Computed values

Calculations on a substitutional Sn impurity at the Si site (Sn_Si) in TiSi₂ (titanium disilicide) (space group P3₂12) (1 of 18 replaced) with PBEsol yield a DOS within ~0.4 eV of E_F of 0.422 states/eV per atom. With LDA, we obtain for L10 PtMn (remark: doubtful: the run may have ended in a false, metastable or unconverged electronic or spin state) a DOS within ~0.4 eV of E_F of 0.807 states/eV per atom, a MAE per atom (> 0 for easy axis) of -0.107 meV per atom and a uniaxial magnetocrystalline anisotropy constant K_u (positive for easy axis) of -1.294 MJ/m³. Calculations on a neutral Mg-on-Cu antisite (site 4 of 4) in Mg3YCu8 (space group Cm) (36-atom cell) with r²SCAN+SOC yield a DOS within ~0.4 eV of E_F of 0.439 states/eV per atom. With rVV10, we obtain for V₂WMoTe₈ (space group Pmm2) a DOS within ~0.4 eV of E_F of 0.570 states/eV per atom and a largest single-site spin moment (m_max) of 0.741 Bohr magnetons. Calculations on a neutral Pt monovacancy (V_Pt) (site 1 of 5) in Pt₁₂AuSb₃ (space group P4/mmm) (32 atoms per supercell) with PBEsol yield a DOS within ~0.4 eV of E_F of 0.512 states/eV per atom. With PBEsol+D3(BJ), we obtain for CuGaS₂ (copper gallium sulfide) (space group F-43m) a DOS within ~0.4 eV of E_F of 0.253 states/eV per atom. With r²SCAN+SOC, we obtain for a substitutional N impurity at the O site (N_O) in AgCd₂GaO₄ (space group I-42m) (1 of 16 replaced) a DOS within ~0.4 eV of E_F of 0.299 states/eV per atom. Calculations on NiPdAu₇ (space group P-31m) with MS1 yield a DOS within ~0.4 eV of E_F of 0.566 states/eV per atom. With PBEsol, we obtain for ZrFeNi4 (space group F-43m) a DOS within ~0.4 eV of E_F of 1.133 states/eV per atom, a spin polarisation of the electronic states near the Fermi level of -57.82 % and a largest single-site spin moment (m_max) of 2.828 Bohr magnetons. Calculations on Sr₂Zn₅Ge₃ (space group Cmm2) with LDA yield a DOS within ~0.4 eV of E_F of 0.271 states/eV per atom. Calculations on Ti₈CO₄ (space group P-4m2) with GFN1-xTB (tight binding) yield a DOS within ~0.4 eV of E_F of 2.155 states/eV per atom. With PBEsol, we obtain for a substitutional Tl impurity at the Ga site (Tl_Ga) in CaRh₂GaSi (space group P4/nmm) (1 of 6 replaced) (remark: doubtful: it relaxed to a cell whose proportions differ from the given one's by over 8%) a DOS within ~0.4 eV of E_F of 0.384 states/eV per atom. Calculations on a substitutional In impurity at the Si site (In_Si) in NbNiSi (space group P4/nmm) (1 of 8 replaced) with PBEsol yield a DOS within ~0.4 eV of E_F of 0.715 states/eV per atom. With r²SCAN+SOC, we obtain for SrHfP₂ (space group R3m) a DOS within ~0.4 eV of E_F of 0.126 states/eV per atom. With HSE06, we obtain for ZrTiAgCu (space group P4mm) a DOS within ~0.4 eV of E_F of 0.473 states/eV per atom, a highest zone-center phonon frequency of the computed cell of 275.3 1/cm and a ΔE_mix vs. P4mm Ti₂AgCu and P4mm Zr₂AgCu of 21.35 meV per atom. With PBEsol+SOC, we obtain for ScPdSb₂ (space group P4/nmm) a DOS within ~0.4 eV of E_F of 0.586 states/eV per atom. With PBEsol, we obtain for a neutral Ge vacancy (site 2 of 2) in BaIr4Ge6 (space group I-42m) (33-atom cell) a DOS within ~0.4 eV of E_F of 0.273 states/eV per atom. With r²SCAN, we obtain for a substitutional Na impurity at the Si site (Na_Si) (next to 4 Hf and 4 Si) in HfSi₂ (hafnium disilicide) (space group C2/c) (1 of 20 replaced) a DOS within ~0.4 eV of E_F of 0.228 states/eV per atom. Calculations on a neutral Ga monovacancy (V_Ga) (12-fold site) in Co₅Ga₆ (space group C2/m) (33 atoms per supercell) with PBEsol yield a DOS within ~0.4 eV of E_F of 0.572 states/eV per atom. Calculations on TaNi₆Ga (space group P4/mmm) with PBEsol yield a DOS within ~0.4 eV of E_F of 0.406 states/eV per atom. With LDA, we obtain for Nb3Rh (space group Pm-3n) a DOS within ~0.4 eV of E_F of 0.907 states/eV per atom. Calculations on Ca3Au2Zn2Sb4 (space group P-3m1) (+1.2% biaxial strain in the (0001) plane) with optB88-vdW yield a DOS within ~0.4 eV of E_F of 0.098 states/eV per atom. With PBEsol, we obtain for FeGa₄Al (space group I4/mcm) a DOS within ~0.4 eV of E_F of 0.608 states/eV per atom, a spin polarisation of the electronic states near the Fermi level of -13.84 % and a largest single-site spin moment (m_max) of 0.431 Bohr magnetons. Calculations on TaCo₂Al₅ (space group I4/mmm) with r²SCAN+rVV10 yield a DOS within ~0.4 eV of E_F of 0.244 states/eV per atom.